Na2HgMnCl6 (space group R3) / DD-r2SCANH / largest local magnetic moment (spin contribution) 4.580 μ_B
rhombohedral cesium chromium telluride CsCrTe$_{2}$ (space group R3m, No. 160), at 0.5 GPa / LDA / largest local magnetic moment (spin contribution) 2.787 μ_B / MAE (positive for easy axis) 0.066 meV/atom / MAE per unit volume (positive for easy-axis anisotropy) 0.361 MJ/m³ / μ$_{orb}$ of the most magnetic element 0.050 μ_B
rhombohedral rubidium osmium bromide RbOsBr$_{6}$ (space group R-3m, No. 166), at 1 GPa / HSE06 / largest local magnetic moment (spin contribution) 2.208 μ_B
orthorhombic magnesium vanadium oxide MgVO$_{3}$ (space group Cmcm, No. 63), -2% uniaxial strain along [001] / AM05 / largest local magnetic moment (spin contribution) 0.975 μ_B
YFe2GeSi (space group I4mm), +0.75% biaxial strain in the (001) plane / r2SCAN+SOC (remark: doubtful: the cells may be in different spin or electronic states, so their differences needn't come from the stated change) / largest local magnetic moment (spin contribution) 0.830 μ_B / largest single-atom μ$_{orb}$ (magnitude) 0.015 μ_B
orthorhombic potassium rubidium manganese fluoride KRbMnF$_{5}$ (space group Pmmm, No. 47) / LDA+U / largest local magnetic moment (spin contribution) 3.730 μ_B
orthorhombic magnesium vanadium oxide MgV$_{2}$O$_{5}$ (space group Cmcm, No. 63), at 6 GPa / r2SCAN / largest local magnetic moment (spin contribution) 1.016 μ_B
rhombohedral titanium vanadium molybdenum oxide TiVMo$_{2}$O$_{6}$ (space group R3, No. 146), +2% uniaxial strain along [0001] / HSE06 (remark: doubtful) / largest local magnetic moment (spin contribution) 2.038 μ_B
rhombohedral manganese chloride MnCl$_{3}$ (space group R-3, No. 148) / HSE06 / largest local magnetic moment (spin contribution) 4.071 μ_B
cubic TiCo intermetallic (space group Pm-3m, No. 221), -2.4% uniaxial strain along [111] / PBEsol+SOC (remark: doubtful) / largest local magnetic moment (spin contribution) 0.666 μ_B
NiOF3 (space group C2/m), -2.4% uniaxial strain along [010], other dimensions held / LDA+U / largest local magnetic moment (spin contribution) 2.025 μ_B
naquite (FeSi), (001) slab, 6.6 Å film / HSE06 / largest local magnetic moment (spin contribution) 2.728 μ_B
tetragonal Mn$_{3}$Al$_{4}$ intermetallic (space group I4/mmm, No. 139) / r2SCAN (remark: doubtful) / largest local magnetic moment (spin contribution) 3.505 μ_B
rhombohedral B$_{4}$PAs$_{2}$Sb (space group R3m, No. 160), neutral vacant arsenic site (site 1 of 2), 32-atom cell / r2SCAN+D4 (remark: doubtful: the cell, or its vacuum, may be too small for this result) / largest local magnetic moment (spin contribution) 0.408 μ_B
triclinic LiCoSO$_{4}$F (space group P-1, No. 2) / r2SCAN / largest local magnetic moment (spin contribution) 2.669 μ_B
tetragonal copper manganese hafnium sulfide Cu$_{2}$MnHfS$_{4}$ (space group I-42m, No. 121), -1% biaxial strain in the (010) plane / LC-ωPBE / largest local magnetic moment (spin contribution) 4.463 μ_B
Rb2MnI4 (space group I4/mmm), -2.25% biaxial strain in the (001) plane / rMS-RPBEl / largest local magnetic moment (spin contribution) 4.410 μ_B
Co2Pt (space group C2/m), spins up-up-down-down / r2SCAN / largest local magnetic moment (spin contribution) 1.977 μ_B / total energy relative to the calculation initialised with parallel magnetic moments 286.5 meV per Co atom
GdLaO2 (space group R-3m) / HSE06 / largest local magnetic moment (spin contribution) 6.875 μ_B
monoclinic scandium manganese chloride ScMnCl$_{5}$ (space group C2/c, No. 15), spins parallel / HSEsol / largest local magnetic moment (spin contribution) 4.275 μ_B
trigonal cesium sodium molybdenum chloride CsNaMoCl$_{6}$ (space group P312, No. 149), +2.4% biaxial strain in the (0001) plane / r2SCAN+rVV10 / largest local magnetic moment (spin contribution) 1.523 μ_B
orthorhombic CsKFeGeTe$_{4}$ (space group I222, No. 23) / PBE0-1/3 / largest local magnetic moment (spin contribution) 3.660 μ_B
FrCrS2 (space group R-3m), spins up-up-down-down / HSE06 / largest local magnetic moment (spin contribution) 2.845 μ_B / total energy with respect to the solution started from parallel spins 62.55 meV per Cr atom
triclinic CsVSSe$_{2}$ (space group P-1, No. 2), (010) slab, 13.1 Å film / r2SCAN+rVV10 / largest local magnetic moment (spin contribution) 1.441 μ_B